Q: What does GGA-PBEsol give for strontium hafnium lead oxide (Sr3Hf2PbO9) (No. 164)?
A: The atomic volume is 14.2 A^3/atom.